{"formula": "LaGaTiO5", "sg": "C2/c", "case": "(100) surface, ending in O over O and LaGaTiO", "xc": "r²SCAN", "outer atoms move out from slab middle (O) [Å]": -0.31}
{"formula": "cubic AlCr4V", "sg": "#216", "xc": "r²SCAN", "volume [Å³/atom]": 12}